Simulation summary

LaTaO3(TeO3) in P-1 / DFT-r2SCAN / valence-band separation E_v1 − E_v2: 0.06 eV
C9H4I2OS2 in P21/c / r2SCAN+rVV10 / energy above the hull (EAH): 320 meV per atom / crystal binding energy relative to isolated atoms: 4.93 eV/atom / volumetric mass density: 2.56 g cm⁻³ / formation energy per atom including spin-orbit coupling: 0.104 eV/atom